Compound; Symmetry; Theory; Thermal pressure slope ∂Pth/∂T along a at room temperature [MPa/K]; Compressive thermal stress along b per unit temperature rise in a fixed cell at room temperature [MPa/K]; c-axis thermal pressure coefficient at room temperature [MPa/K]
BaLu2O4; Pnma; r2SCAN meta-GGA; 3.6; 3.8; 3.5